Computed values

Within r²SCAN, Al2Ca3N4 [Pnna, #52] is found to have a minimum aluminum–nitrogen bond distance d_min of 1.87 Å and a minimum calcium–nitrogen bond distance d_min of 2.37 Å.